Computed values

With r²SCAN+rVV10, we obtain for HgSnCl4 (C2/c) a distance to the convex hull of 29 meV per atom, an atomization energy per atom of 2.59 eV per atom, a density of 4.53 g cm⁻³ and a ΔH_f (incl. SOC) of -1.007 eV per atom. Calculations on K2GaNpCl6 (R3) with r²SCAN+rVV10 yield a distance to the convex hull of 129 meV per atom, an atomization energy per atom of 3.80 eV per atom, a density of 3.12 g cm⁻³ and a ΔH_f (incl. SOC) of -2.010 eV per atom. With r²SCAN+U+rVV10, we obtain for NiZrBr6 (P-31m) a distance to the convex hull of 35 meV per atom and a density of 4.45 g cm⁻³. Calculations on Rb3Y3PtO8 (R-3m) with r2SCAN yield a distance to the convex hull of 44 meV per atom, an atomization energy per atom of 5.37 eV per atom, a density of 5.43 g cm⁻³ and a ΔH_f (incl. SOC) of -2.513 eV per atom.